Within HSE06 hybrid DFT, MnTaNbO₆ [P4₂nm, No. 102] is found to have a theoretical minimum direct band gap of 2.75 eV and a theoretical band-gap energy (incl. SOC) of 2.73 eV.

KCuC₂ [P4₂/mmc, No. 131] was studied in r2SCAN meta-GGA, where its bulk modulus equals 33 GPa.